SnCa5Se6 (C2/m), at 600 K by r2SCAN+rVV10 => percentage ratio of third-order to harmonic forces under classical thermal sampling 28, percentage share of four-phonon interactions in the scattering of heat-conducting phonons 20